compound  symmetry  theory  remark  E_f [eV atom⁻¹]
ZnAu2O4  Fddd  r²SCAN  -  -0.50
monoclinic SnSi6Ge7  C2  LDA  doubtful: it includes the strain energy of another functional's geometry  0.03
monoclinic Na3Br3(ClO2)2  C2/m  r²SCAN  -  -0.73
cubic Sc2TcCu  Fm-3m  r²SCAN  -  -0.24
monoclinic NaMn2ScO6  P21/m  r²SCAN  -  -2.45
trigonal Zr4Al2CN  P-3m1  PET-MAD-S 1.6 (machine-learned potential)  -  -0.99
LiFe4CrO8  C2/m  PBE+U  -  -1.87
Sr2CaWO6  P21/c  r²SCAN  -  -3.06